crystal; symmetry; theory; result
CaFe2SiP; I4mm; vdW-DF-cx; "unit cell volume 144.4 Å³; number of atoms in the cell 10"
Li2MgZrO4; #119; r2SCAN+rVV10; unit cell volume (16 atoms) 157.0 Å³
CdZn3Se4; #115; HSEsol; "unit cell volume 189.0 Å³; number of formula units Z 1"
RbHgF2Br; #11; PBEsol; "unit cell volume (10 atoms) 257.6 Å³; volume per atom 25.76 Å³"
Nb6GaSn; Pm-3; r2SCAN; "unit cell volume (8 atoms) 143.2 Å³; volume per atom 17.90 Å³"
YSi5; #166; r2SCAN; unit cell volume (hexagonal axes, 36 atoms) 728.3 Å³
Pd15AgSn4; P4/mmm; HSE06; "unit cell volume (20 atoms) 318.2 Å³; volume per atom 15.91 Å³"
CoNi3GeSi3; #6; LDA; "unit cell volume 93.46 Å³; number of formula units Z 1"